Computed values

| crystal | symmetry | case | theory | remark | result |
|---|---|---|---|---|---|
| Mg6Ge2Si | Immm | electrons | HSE06 + SOC | - | highest power factor over relaxation time (300 K) 7.8 ×10¹⁰ W/(m K² s); highest power factor over relaxation time (600 K) 33 ×10¹⁰ W/(m K² s); highest power factor over relaxation time (900 K) 72 ×10¹⁰ W/(m K² s) |
| orthorhombic KSrNb2O6F | Immm | electrons as charge carriers | HSE06 + SOC | - | Seebeck coefficient at 900 K (doping 1e+18 per cm³) -632 μV/K; Seebeck coefficient at 900 K (doping 1e+19 per cm³) -434 μV/K; Seebeck coefficient at 900 K (doping 1e+20 per cm³) -237 μV/K; Seebeck coefficient at 900 K (doping 1e+21 per cm³) -61 μV/K |
| trigonal AgRhS2 | P3m1 | - | r²SCAN | - | nearest neighbours (Rh–S) 2.34 Å; nearest neighbours (Ag–S) 2.43 Å |
| orthorhombic PbMg2Se2Te | Immm | +1.5% [001] uniaxial strain | PBEsol | - | mean electron effective mass 0.31 electron masses |
| Ti2Bi | Cmcm | - | r²SCAN | - | states at Fermi level with spin-orbit coupling 0.77 per eV per atom |
| tetragonal Sr2Ni3PdAs4 | P-4m2 | - | r²SCAN | - | shear modulus 43.4 GPa; Young's modulus 114 GPa; Poisson ratio 0.31; density 7.06 g/cm³; hydrostatic bulk modulus 99.4 GPa; universal anisotropy index 0.16 |
| Ca2Pt3NiSi4 | P-4m2 | neutral Si vacancy (site 2 of 3), 30-atom cell, from the pure elements | MS0 | doubtful: it includes the strain energy of another functional's geometry | formation energy 1.42 eV |
| cubic yttrium sesquioxide | Ia-3 | N-Al pair (N_O–Al_Y) | r²SCAN | - | lowest energy found relative to the nearest pair (charge -1, 4.0 Å apart) 0.26 eV; lowest energy found relative to the nearest pair (charge -1, 4.22 Å apart) 0.21 eV; lowest energy found relative to the nearest pair (charge -1, 4.47 Å apart) 0.22 eV; lowest energy found relative to the nearest pair (charge -1, 4.49 Å apart) 0.22 eV; lowest energy found relative to the nearest pair (charge -1, 4.5 Å apart) 0.25 eV; lowest energy found relative to the nearest pair (charge -1, 4.51 Å apart) 0.22 eV |
| monoclinic bismuth scandium oxide | C2/m | (010) surface plane, BiScO3-terminated, with BiScO3 beneath, from the bulk band edges | HSE06 | - | surface electron affinity 2.06 eV |
| monoclinic BeMg3SeTeS2 | Cm | -0.8% [010] uniaxial strain | r²SCAN | - | lowest optical phonon at the zone centre (negative if imaginary) 65.42 cm⁻¹; mean electronic relative permittivity 4.579; long-wavelength refractive index (mean over directions) 2.140 |
| CaPd2Bi2 | P21/m | - | r²SCAN | - | resistivity times mean free path along worst axis 38.0 ×10⁻¹⁶ Ω m² |
| trigonal CaMg2SbAs | P3m1 | - | r2SCAN + SOC | The undoped crystal's own electrons and holes change the coefficient by 10 μV/K or more up to 10¹⁸ per cm³ at 900 K, and the second set's often at heavier doping and lower temperature too. Those values hang on the gap, and on giving electrons and holes the same relaxation time. r2SCAN usually makes a gap too narrow. HSE06 gives these bands a gap of 1.36 eV | undoped carriers of each sign (600 K) 6.5e+14 per cm³; undoped carriers of each sign (900 K) 6.2e+16 per cm³ |
| orthorhombic Ni3S | Cmcm | +4.5% biaxial strain parallel to (001), zero out-of-plane strain | r²SCAN | - | lowest optical phonon at the zone centre (negative if imaginary) 56.01 cm⁻¹ |
| Y2W2C3 | C2/m | - | r²SCAN | - | field gradient Vzz (Y) -6.76 ×10²¹ V/m²; field gradient's asymmetry (Y) 0.15; field gradient Vzz (W) -22.1 ×10²¹ V/m²; field gradient's asymmetry (W) 0.30 |
| orthorhombic Ba3Cu2O5 | Pmmn | - | r²SCAN | - | formation energy -2.06 eV per atom |
| tetragonal Pt2AgAu5 | I4/mmm | -2% [110] uniaxial strain | PET-OMAD-S (machine-learned potential) | - | energy relative to the unstrained cell 1.053 meV/atom; uniaxial stress, positive in tension -1.025 GPa |